Compound  Space group  measured  Theory  Remark  B/G ratio  Longitudinal speed of sound [km/s]  Transverse acoustic velocity [km/s]  Average sound velocity [km/s]  Debye temperature θ_D [K]  Glass limit of κ_lat [W/m-K]
monoclinic Pd7Sc3  C2/m  -  r2SCAN  metallic, and in good metals electrons carry most of the heat  2.55  5.01  2.54  2.85  336  0.88
tetragonal IrRuMn2  P4/mmm  -  r2SCAN  metallic, and in good metals electrons carry most of the heat  1.62  5.52  3.21  3.56  446  1.2
famatinite-type Cu3AsSe4  -  longitudinal speed of sound = 3.5 km/s (298 K, ultrasound), transverse speed of sound = 2.1 km/s (298 K, ultrasound), Debye temperature = 169 K (300 K)  r2SCAN  -  2.60  4.29  2.16  2.42  260  0.62
monoclinic LuTlGeS3  P21/m  -  r²SCAN+rVV10  -  1.81  3.21  1.81  2.01  204  0.44
orthorhombic Cr3V3B8  Pmm2  -  r2SCAN  metallic, and in good metals electrons carry most of the heat  1.14  10.2  6.49  7.14  1054  3.2
L21 InAg2Tb  -  -  r2SCAN  metallic, and in good metals electrons carry most of the heat  3.10  3.58  1.70  1.91  206  0.51
rhombohedral Sr6YGaB6O18  R-3  -  r2SCAN  -  1.88  5.95  3.32  3.70  477  1.3
tetragonal Zn5Ag2Pd  I4/mmm  -  r2SCAN  metallic, and in good metals electrons carry most of the heat  3.76  4.17  1.85  2.09  253  0.73
cubic CrRb2F6  Fm-3m  -  r²SCAN+U  -  3.01  2.86  1.37  1.54  178  0.47
orthorhombic Sn2NiBa  Cmcm  -  r2SCAN  metallic, and in good metals electrons carry most of the heat  1.81  3.85  2.17  2.41  242  0.52
trigonal YLa2S3  P-3m1  -  r2SCAN  metallic, and in good metals electrons carry most of the heat  2.05  5.22  2.84  3.17  327  0.73
Ni2IrB  Cmcm  -  r2SCAN  metallic, and in good metals electrons carry most of the heat  3.11  5.48  2.60  2.92  401  1.3
monoclinic MnSbSe4  P2/m  -  r²SCAN+rVV10  metallic, and in good metals electrons carry most of the heat  1.84  3.26  1.83  2.04  211  0.47
tetragonal RhFeSe2  P-4m2  -  r²SCAN+rVV10  metallic, and in good metals electrons carry most of the heat  1.83  3.33  1.87  2.08  228  0.53
monoclinic Mn2BiSrO6  Cm  -  r²SCAN+U  metallic, and in good metals electrons carry most of the heat  1.90  5.83  3.24  3.61  473  1.3
Co2CuAl3  P4/mmm  -  r2SCAN  metallic, and in good metals electrons carry most of the heat  1.57  6.98  4.10  4.54  592  1.6
CoSn2  Fm-3m  -  r2SCAN  metallic, and in good metals electrons carry most of the heat  2.39  4.37  2.26  2.53  281  0.69
rhombohedral BiKS2  R-3m  -  r²SCAN+rVV10  -  1.68  4.09  2.35  2.61  260  0.55
tetragonal Co5Ta4Sb5  I-4  -  r2SCAN  -  1.81  5.11  2.88  3.21  363  0.88
rhombohedral Zn3Au4Y  R-3m  -  r2SCAN  metallic, and in good metals electrons carry most of the heat  3.90  3.45  1.51  1.70  193  0.52
cubic Ga4Co4La3  I-43m  -  r2SCAN  metallic, and in good metals electrons carry most of the heat  1.88  4.28  2.39  2.66  296  0.70
monoclinic La4AsTeSe2  P2/m  -  r²SCAN+rVV10  metallic, and in good metals electrons carry most of the heat  1.88  4.32  2.41  2.68  257  0.53
tetragonal OsNb2B2  P4/mnc  -  r2SCAN  metallic, and in good metals electrons carry most of the heat  1.79  6.89  3.90  4.34  565  1.6
orthorhombic AlIn2Pt2PdTi3  Amm2  -  r2SCAN  metallic, and in good metals electrons carry most of the heat  2.27  4.93  2.60  2.90  337  0.86
tetragonal Bi5Sr8Se  I-4  -  r²SCAN+rVV10  metallic, and in good metals electrons carry most of the heat  1.94  3.04  1.68  1.87  169  0.33
Sb2TeS2  R-3m  -  r²SCAN+rVV10  -  1.71  3.39  1.94  2.16  214  0.45
tetragonal Ta2HfSi2  P4/mbm  -  r2SCAN  metallic, and in good metals electrons carry most of the heat  1.51  5.56  3.30  3.65  430  1.1
YScCu4  Immm  -  r2SCAN  metallic, and in good metals electrons carry most of the heat  4.28  4.39  1.85  2.09  243  0.68
hexagonal GeS  P63mc  -  r²SCAN+rVV10  -  1.64  3.56  2.06  2.29  238  0.52
tetragonal RhSrN  P42/mmc  -  r2SCAN  metallic, and in good metals electrons carry most of the heat  2.12  5.33  2.87  3.20  361  0.88
tetragonal Rh8Hf  I4/mmm  -  r2SCAN  metallic, and in good metals electrons carry most of the heat  1.92  5.82  3.22  3.59  440  1.2
orthorhombic RhMo3V4  Pmmm  -  r2SCAN  metallic, and in good metals electrons carry most of the heat  2.67  6.43  3.21  3.61  444  1.2